Calculated properties

Calculations on KHgF (P4/nmm) with r2SCAN+rVV10 yield an in-plane (ab) hole effective mass of 0.20 mₑ. With r2SCAN meta-GGA, we obtain for Ba3Au4Ge2 (C2/m) a plasma energy ħω_p of 2.47 eV, a Fermi velocity vF (rms) of 3.40 ×10⁵ m/s, a resistivity–mean free path product (ρλ) of 34.2 ×10⁻¹⁶ Ω m², a lowest Drude plasma frequency of 0.86 eV, a highest plasma frequency ωp in any direction of 3.64 eV and a best-axis ρλ of 16.3 ×10⁻¹⁶ Ω m². With r2SCAN+rVV10 with HSE06 band edges, we obtain for interstitial Te in InAlTe3 (Cc) (in the growth that favours it most) a ΔEf(q = +2) with the Fermi energy at the VBM of 0.93 eV, a ΔEf(q = +1) with the Fermi energy at the VBM of 1.04 eV, a ΔEf(q = 0) with the Fermi energy at the VBM of 1.26 eV, a ΔEf(q = -1) with the Fermi energy at the VBM of 3.11 eV and a ΔEf(q = -2) with the Fermi energy at the VBM of 4.36 eV. With GGA-PBEsol, we obtain for TaMoN (P4/nmm) a shear modulus of 185 GPa and a modulus of elasticity in tension of 466 GPa.